Calculated properties

Formula & Space group & System & Functional & ε$_{s}$ \\
\hline
hexagonal RbICl$_{2}$ & P6$_{3}$/mmc & - & PBEsol & 5.4 \\
trigonal BaCa$_{2}$P$_{2}$ & P$\bar{3}$m1 & [11$\bar{2}$0] axis strained uniaxially by +3% & r2SCAN & 14.5 \\
langasite-type Sr$_{3}$Al$_{3}$NbSi$_{2}$O$_{14}$ & - & - & r2SCAN & 11.3 \\
monoclinic BaNp(PO$_{4}$)$_{2}$ & C2/c & - & r²SCAN and HSE06 & 13.4 \\